Calculated properties

[PET-OMAD-S (machine-learned potential)] dolomite-type MgB₂SnO₆: arithmetic mean of the Voigt and Reuss shear moduli = 87.28 GPa, Young's modulus (Voigt–Reuss–Hill average) = 218.2 GPa, elastic stiffness constant C11 = 334.9 GPa, elastic stiffness constant C12 = 100.5 GPa, elastic stiffness constant C13 = 72.36 GPa, elastic stiffness constant C33 = 199.8 GPa
[r²SCAN+rVV10] tetragonal UMnSiN (P4/nmm): cell volume per atom = 15.5 Å^3/atom
[HSE06] monoclinic K₃Ag₂O₄ (C2/m): net spin moment = 0.00 μ_B/atom
[r2SCAN] rhombohedral NaLi₃Pt₂Bi₂ (R3m): theoretical density = 9.77 g/cm^3, energy of cohesion = 3.20 eV per atom, DOS at the Fermi level = 0.312 per eV per atom
[EAM (force field)] Nb, -1.5% biaxial strain parallel to (001): energy difference ΔE with respect to the unstrained lattice = 6.215 meV per atom, direction-averaged in-plane stress σ_ip (positive for tension) = -3.800 GPa
[PBEsol] trigonal Ca₃Sb₂ (P3̄m1): calculated VBM–CBM gap = 0.34 eV
[rev-vdW-DF2] orthorhombic GeSn₂C₂ (Imm2), 1.5 GPa: cell volume per atom = 17.1 Å^3/atom
[r²SCAN, of the electrons alone, at long wavelengths] tetragonal double perovskite Ba₂HoTaO₆: refractive index n = 2.068, birefringence = 0.007
[PBEsol] A15 Zr₃Sn: bulk elastic modulus = 112 GPa
[PBEsol] Li2AlF5 (Immm): cell volume per atom = 11.1 Å^3/atom
[PBEsol] D022 TaAl₃: cell length a = 3.829 angstrom, c-axis length = 8.501 angstrom, theoretical density = 6.978 g/cm^3, mean nearest-neighbor separation = 2.708 angstrom, shortest Ta–neighbor distance in the first coordination shell = 2.708 angstrom, maximum first-shell Ta–neighbour separation r_max = 2.861 angstrom; vs measured: a = 3.84, c = 8.56 Å (DO22), density 7.02 g/cm³ (given as specific gravity)
[r²SCAN+rVV10] cubic KTl₃Br₄ (Pm3̄m): theoretical density = 5.65 g/cm^3, E_compound − E_competing phases = 23 meV per atom, energy of cohesion = 2.93 eV per atom